DFT (r2SCAN) run on IrMgLaSi2 [#119] finished: states at the Fermi level = 0.38 per eV per atom
DFT (r2SCAN) run on Al4Ga3Ti2 [#12] finished: states at the Fermi level = 0.40 per eV per atom
DFT (r2SCAN) run on AlPdCoTi [#216] finished: states at the Fermi level = 0.39 per eV per atom
DFT (r2SCAN) run on Zr3AuZn8 [R3m] finished: states at the Fermi level = 0.51 per eV per atom
DFT (r2SCAN) run on Ru2WV [#123] finished: states at the Fermi level = 0.58 per eV per atom
DFT (r2SCAN) run on AuAgZr6 [#200] finished: states at the Fermi level = 1.13 per eV per atom
DFT (r2SCAN) run on Nb12TaSb3 [#47] finished: states at the Fermi level = 0.53 per eV per atom
DFT (r2SCAN) run on GaAg12Mg3 [#123] finished: states at the Fermi level = 0.27 per eV per atom
DFT (r2SCAN) run on Zn2Pt3Pd4 [#12] finished: states at the Fermi level = 0.86 per eV per atom
DFT (r2SCAN) run on AlHoGe [#63] finished: states at the Fermi level = 0.25 per eV per atom
DFT (r2SCAN) run on Sn3Cu10 [#176] finished: states at the Fermi level = 0.22 per eV per atom
DFT (r2SCAN) run on AuSc4GeC [#63] finished: states at the Fermi level = 0.44 per eV per atom
DFT (r2SCAN) run on Ag4LaCa2Sr [#166] finished: states at the Fermi level = 0.65 per eV per atom
DFT (r2SCAN) run on Au2La6S [#14] finished: states at the Fermi level = 0.94 per eV per atom
DFT (r2SCAN) run on Co2AuSi4 [R-3m] finished: states at the Fermi level = 0.36 per eV per atom
DFT (r2SCAN) run on Au4Cu8Ge [#25] finished: states at the Fermi level = 0.31 per eV per atom